Computed values

Ba2 Hf1 O4 [Pbam] was studied in HSE12, where its lowest optical phonon at the zone centre (negative if imaginary) equals 26.32 cm⁻¹. Within r²SCAN + spin-orbit coupling, hole-type charge carriers in barium magnesium fluoride [Cmc2_1] (remark: The holes are so heavy that they may hop rather than move in bands, which the calculation assumes) is found to have a Seebeck coefficient at 600 K (doping 1e+18 per cm³) of 908 μV/K, a Seebeck coefficient at 600 K (doping 1e+19 per cm³) of 710 μV/K, a Seebeck coefficient at 600 K (doping 1e+20 per cm³) of 511 μV/K and a Seebeck coefficient at 600 K (doping 1e+21 per cm³) of 312 μV/K. Within HSE, Si1 Ta1 Zr1 [I4/mmm] is found to have a theoretical band gap of 0.00 eV. Cs1 F6 Mg1 Sc1 [Imma] was studied in HSE, where its theoretical band gap equals 8.57 eV. Within r²SCAN+rVV10, Al1 Ba1 Sr1 Zn1 [R3m] is found to have a field gradient Vzz (Ba) of -4.18 ×10²¹ V/m², a field gradient's asymmetry (Ba) of 0.00, a quadrupole coupling size (Ba) of 23.8 MHz, a highest NQR line (Ba) of 11.9 MHz, a field gradient Vzz (Sr) of 1.60 ×10²¹ V/m² and a field gradient's asymmetry (Sr) of 0.00. Cd1 Cu2 Si1 Te4 [Pmn2_1] was studied in r²SCAN, where its net moment equals 0.00 μB/atom. Within PET-MAD-S 1.6 (machine-learned potential), InGaAlP3 [P63mc] is found to have an energy of formation of -0.51 eV/atom. Electrons in SmAsO4 [I41/amd] was studied in r²SCAN + spin-orbit coupling, where its highest power factor over relaxation time (300 K) equals 2.8 ×10¹⁰ W/(m K² s), its highest power factor over relaxation time (600 K) equals 8.7 ×10¹⁰ W/(m K² s) and its highest power factor over relaxation time (900 K) equals 20 ×10¹⁰ W/(m K² s). Within r²SCAN+rVV10, C16H12N2S3 [P-1] is found to have an electrons per atom (filled shells, C 2p) of 2.8, a band centre from the valence band top (filled shells, C 2p) of -4.88 eV, an electrons per atom (filled shells, H 1s) of 0.7, a band centre from the valence band top (filled shells, H 1s) of -5.69 eV, an electrons per atom (filled shells, N 2p) of 3.6 and a band centre from the valence band top (filled shells, N 2p) of -3.65 eV. Cl4 Cs2 I2 W1 [I4/mmm] was studied in r²SCAN+U+rVV10, where its mean Bader basin volume (Cs) equals 37.9 Å³, its mean Bader basin volume (W) equals 14.1 Å³, its mean Bader basin volume (I) equals 45.9 Å³ and its mean Bader basin volume (Cl) equals 31.6 Å³. Within r²SCAN, Ni1 Y2 [Pnma] is found to have a states at the Fermi level per eV per atom of its element (Y 4d) of 1.09 and a states at the Fermi level per eV per atom of its element (Ni 3d) of 0.39. Within r²SCAN, Sr2CaF6 [Immm] is found to have a shear modulus of 37 GPa and a Young's modulus of 96 GPa.